Computed values

Q: What does r²SCAN with spin–orbit coupling give for conduction electrons in hexagonal Ca1 Hg1 Sn1 (space group P63mc) (remark: The undoped crystal's own electrons and holes change the coefficient by 10 μV/K or more up to 10²¹ per cm³ at 300 K, up to 10²¹ at 600 K and up to 10²¹ at 900 K, and the second set's often at heavier doping and lower temperature too. Those values hang on the overlap, and on giving electrons and holes the same relaxation time. r2SCAN can close a real gap. HSE06 gives these bands no gap)?
A: The highest power factor over relaxation time (300 K) is 18 ×10¹⁰ W/(m K² s), the highest power factor over relaxation time (600 K) is 53 ×10¹⁰ W/(m K² s) and the highest power factor over relaxation time (900 K) is 84 ×10¹⁰ W/(m K² s).

Q: What does HSE06 with spin–orbit coupling give for conduction electrons in orthorhombic Ba1 In2 S2 Se2 (space group Cccm)?
A: The highest power factor over relaxation time (300 K) is 9.0 ×10¹⁰ W/(m K² s) and the highest power factor over relaxation time (600 K) is 22 ×10¹⁰ W/(m K² s).

Task: estimate the HSE06 with spin–orbit coupling result for holes in rhombohedral Na1 O2 Tl1 (space group R-3m).
Answer: highest power factor over relaxation time (300 K) 29 ×10¹⁰ W/(m K² s), highest power factor over relaxation time (600 K) 65 ×10¹⁰ W/(m K² s) and highest power factor over relaxation time (900 K) 76 ×10¹⁰ W/(m K² s)

Task: estimate the r²SCAN with spin–orbit coupling result for electrons in Hg3BeTe4 (space group I-42m) (remark: The undoped crystal's own electrons and holes change the coefficient by 10 μV/K or more up to 10¹⁸ per cm³ at 600 K and up to 10¹⁸ at 900 K, and the second set's often at heavier doping and lower temperature too. Those values hang on the gap, and on giving electrons and holes the same relaxation time. r2SCAN usually makes a gap too narrow. HSE06 gives these bands a gap of 0.60 eV).
Answer: highest power factor over relaxation time (with a coefficient of at least 100 microvolt per K, 600 K) 2.0 ×10¹⁰ W/(m K² s)

Task: estimate the HSE06 with spin–orbit coupling result for conduction electrons in orthorhombic As1 Bi1 Sr3 (space group Pmmn).
Answer: highest power factor over relaxation time (300 K) 13 ×10¹⁰ W/(m K² s), highest power factor over relaxation time (600 K) 34 ×10¹⁰ W/(m K² s) and highest power factor over relaxation time (900 K) 51 ×10¹⁰ W/(m K² s)

Q: What does r²SCAN with spin–orbit coupling give for conduction electrons in monoclinic dibarium trisilicate (space group P21/c)?
A: The highest power factor over relaxation time (300 K) is 2.9 ×10¹⁰ W/(m K² s), the highest power factor over relaxation time (600 K) is 7.9 ×10¹⁰ W/(m K² s) and the highest power factor over relaxation time (900 K) is 12 ×10¹⁰ W/(m K² s).

Task: estimate the HSE06 with spin–orbit coupling result for holes in orthorhombic K2 Ni3 S4 (space group Fddd).
Answer: highest power factor over relaxation time (300 K) 17 ×10¹⁰ W/(m K² s), highest power factor over relaxation time (600 K) 30 ×10¹⁰ W/(m K² s) and highest power factor over relaxation time (900 K) 38 ×10¹⁰ W/(m K² s)

Task: estimate the r²SCAN with spin–orbit coupling result for holes in orthorhombic silver(I) sulfide (space group Cmcm).
Answer: highest power factor over relaxation time (300 K) 28 ×10¹⁰ W/(m K² s), highest power factor over relaxation time (600 K) 67 ×10¹⁰ W/(m K² s) and highest power factor over relaxation time (900 K) 98 ×10¹⁰ W/(m K² s)

Q: What does r²SCAN with spin–orbit coupling give for conduction electrons in monoclinic Ge1 Sc2 Te4 (space group C2/m) (remark: The undoped crystal's own electrons and holes change the coefficient by 10 μV/K or more up to 10¹⁹ per cm³ at 600 K and up to 10²⁰ at 900 K, and the second set's often at heavier doping and lower temperature too. Those values hang on the gap, and on giving electrons and holes the same relaxation time. r2SCAN usually makes a gap too narrow. HSE06 gives these bands a gap of 0.66 eV)?
A: The highest power factor over relaxation time (300 K) is 15 ×10¹⁰ W/(m K² s), the highest power factor over relaxation time (600 K) is 35 ×10¹⁰ W/(m K² s) and the highest power factor over relaxation time (900 K) is 53 ×10¹⁰ W/(m K² s).

Task: estimate the r²SCAN with spin–orbit coupling result for electrons in Cs2SiF6 (space group Fm-3m).
Answer: highest power factor over relaxation time (300 K) 3.0 ×10¹⁰ W/(m K² s), highest power factor over relaxation time (600 K) 8.3 ×10¹⁰ W/(m K² s) and highest power factor over relaxation time (900 K) 15 ×10¹⁰ W/(m K² s)

Q: What does HSE06 with spin–orbit coupling give for electrons in SrNb2O6 (space group C2/m)?
A: The highest power factor over relaxation time (300 K) is 7.4 ×10¹⁰ W/(m K² s), the highest power factor over relaxation time (600 K) is 23 ×10¹⁰ W/(m K² s) and the highest power factor over relaxation time (900 K) is 36 ×10¹⁰ W/(m K² s).

Task: estimate the r²SCAN with spin–orbit coupling result for electrons in Ag3PS4 (space group P-43n).
Answer: highest power factor over relaxation time (300 K) 2.0 ×10¹⁰ W/(m K² s), highest power factor over relaxation time (600 K) 5.4 ×10¹⁰ W/(m K² s) and highest power factor over relaxation time (900 K) 18 ×10¹⁰ W/(m K² s)

Task: estimate the r²SCAN with spin–orbit coupling result for holes in BaPt4As6 (space group C2/c) (remark: The undoped crystal's own electrons and holes change the coefficient by 10 μV/K or more up to 10¹⁸ per cm³ at 600 K and up to 10¹⁹ at 900 K, and the second set's often at heavier doping and lower temperature too. Those values, of which some even have their sign reversed, hang on the gap, and on giving electrons and holes the same relaxation time. r2SCAN usually makes a gap too narrow. HSE06 gives these bands a gap of 0.64 eV).
Answer: highest power factor over relaxation time (300 K) 14 ×10¹⁰ W/(m K² s), highest power factor over relaxation time (600 K) 31 ×10¹⁰ W/(m K² s) and highest power factor over relaxation time (900 K) 42 ×10¹⁰ W/(m K² s)

Q: What does HSE06 with spin–orbit coupling give for holes in triclinic lithium cadmium borate (space group P-1)?
A: The highest power factor over relaxation time (300 K) is 23 ×10¹⁰ W/(m K² s), the highest power factor over relaxation time (600 K) is 27 ×10¹⁰ W/(m K² s) and the highest power factor over relaxation time (900 K) is 26 ×10¹⁰ W/(m K² s).

Q: What does HSE06 with spin–orbit coupling give for holes in 1T-zirconium diselenide?
A: The highest power factor over relaxation time (300 K) is 7.7 ×10¹⁰ W/(m K² s), the highest power factor over relaxation time (600 K) is 23 ×10¹⁰ W/(m K² s) and the highest power factor over relaxation time (900 K) is 39 ×10¹⁰ W/(m K² s).

Q: What does r²SCAN with spin–orbit coupling give for holes in orthorhombic calcium gallate (space group Pna21) (remark: The holes are so heavy that they may hop rather than move in bands, which the calculation assumes)?
A: The highest power factor over relaxation time (300 K) is 4.9 ×10¹⁰ W/(m K² s), the highest power factor over relaxation time (600 K) is 5.0 ×10¹⁰ W/(m K² s) and the highest power factor over relaxation time (900 K) is 5.0 ×10¹⁰ W/(m K² s).